First-principles data

crystal	space group	theory	remark	result
TiCoB	Pnma	the RPA on formation and cohesion (on r2SCAN's orbitals)	from hcp Ti and ferromagnetic hcp Co	RPA formation energy -0.62 eV/atom
Cu3HgS8	#148	the RPA on formation and cohesion (on r2SCAN's orbitals)	-	RPA formation energy -0.12 eV/atom; cohesive energy in the random-phase approximation 2.79 eV/atom